1. rhombohedral Li₃LuO₃ [R3̄]: Boltzmann equation in r²SCAN relative coherence contribution to the lattice thermal conductivity at 300 K (r2SCAN) 10.6 %, κ_L anisotropy (max/min) at 300 K from the r²SCAN phonon BTE 1.18, minimum over directions of the lattice thermal conductivity κ_l at 300 K from r2SCAN Boltzmann transport 4.02 W/(m K), mean phonon Γ/ω (r2SCAN, 300 K) 3.7 %, orientation-averaged phonon thermal conductivity at 300 K from r²SCAN Boltzmann transport calculations 4.52 W/(m K)